First-principles data

Crystal  Symmetry  Functional  Result
Cr1 F14 Li2 O1 Ti2  I4_1/a  r2SCAN+rVV10  cell volume (Z = 8) 1992 Å³
Ni8As2P  C2/m  r2SCAN  cell volume V (Z = 2) 250.1 Å³
Ti  Im-3m  SevenNet-0 (machine-learned potential)  cell volume (2 atoms) 34.39 Å³
wurtzite cadmium selenide  P6_3mc  PBE+D3(BJ)  cell volume 113.8 Å³; number of atoms in the cell 4; volume per atom 28.44 Å³
theophrastite (nickel(II) hydroxide)  -  r2SCAN+U+rVV10  cell volume V (5 atoms) 37.80 Å³; volume per atom 7.560 Å³
Al2 N2 Nb1 Ti3  P3m1  r2SCAN  cell volume V 106.6 Å³; number of formula units Z 1
Ta2Pb2CS2  R-3m  vdW-DF3-opt2  cell volume (hexagonal axes) 415.0 Å³; number of atoms in the cell 21; volume per atom 19.76 Å³
CdZn2In2O6  R3m  HSE06  conventional cell volume (hexagonal axes) 444.3 Å³; number of formula units Z 3; volume per atom 13.46 Å³
monoclinic KH2N  -  PBE  unit cell volume (Z = 2) 111.7 Å³; volume per atom 13.96 Å³
half-Heusler MnCoSb  -  PBE  cell volume (Z = 4) 197.0 Å³; volume per atom 16.42 Å³
Cu1 Mo1  P4/mmm  PBEsol  cell volume V 26.68 Å³; number of formula units Z 1; volume per atom 13.34 Å³
Bi1 S1 Sb1 Te2  Cm  r2SCAN  volume of the unit cell (Z = 4) 645.3 Å³
F6 Ir1 O2 P1  Cmmm  r2SCAN+D3(BJ)  unit-cell volume (20 atoms) 253.5 Å³; volume per atom 12.68 Å³
lanthanum nickel manganite  P2_1/c  HSE06  volume of the conventional unit cell (Z = 2) 231.6 Å³
Rb2I3BrF2  I4mm  PET-MAD-S 1.6+D3(BJ) (machine-learned potential)  unit cell volume (16 atoms) 531.3 Å³
scandium niobate  P-4m2  PET-OMat-S (machine-learned potential)  unit-cell volume (6 atoms) 65.86 Å³; volume per atom 10.98 Å³